Simulation summary

With r2SCAN, we obtain for CoRhPd in Cmcm a plasma frequency of 5.39 eV, a rms Fermi velocity of 4.70 ×10⁵ m/s, a resistivity times mean free path of 9.58 ×10⁻¹⁶ Ω m², a lowest plasma frequency of 4.58 eV, a highest plasma frequency of 6.37 eV and a resistivity times mean free path along best axis of 6.72 ×10⁻¹⁶ Ω m².

Calculations on Zr2Pd3Cu4 in C2/m with r2SCAN yield a nearest neighbours (Zr–Pd) of 2.68 Å, a nearest neighbours (Pd–Cu) of 2.70 Å and a nearest neighbours (Cu–Cu) of 2.72 Å.

With r2SCAN, we obtain for Zn3Tb in Pnma, orthorhombic an elastic constant (C44) of 43.5 GPa, an elastic constant (C55) of 46.4 GPa and an elastic constant (C66) of 60.6 GPa.

Calculations on crystalline MoZrN2 on top of amorphous ZrO2, with 7 O/nm² at the interface with r2SCAN (remark: a learned potential made the glass; this method failed its lab check) yield an effective work function of 4.670 eV.